Calculated properties

| Compound | Symmetry | Functional | Result |
|---|---|---|---|
| tetragonal CaCdF4 | P4/mmm | PET-OMAD-S (machine-learned potential) | cell volume V (6 atoms) 79.03 Å³ |
| InAlN2 | P4/mmm | DFT (r2SCAN) | cell volume V 42.90 Å³; number of atoms in the cell 4 |
| KC4H4O5N2SF·H2O | P-1 | HSE06+D3 | cell volume V 437.6 Å³; number of formula units Z 2 |
| Nd3FeO6 | Cmc21 | PBE+U | cell volume V (40 atoms) 610.4 Å³ |
| cubic Tl3SbBr6 | Fm-3m | DFT (PBEsol) | cell volume V 1525 Å³; number of formula units Z 4; volume per atom 38.12 Å³ |
| cubic WOs2Be | Fm-3m | DFT (r2SCAN) | cell volume V 215.7 Å³; number of formula units Z 4 |
| hexagonal Mg7Li | P-6m2 | LAK | cell volume V (Z = 1) 175.2 Å³ |
| InBi4Se7 | P-3m1 | r2SCAN+rVV10 | cell volume V 340.2 Å³; number of formula units Z 1 |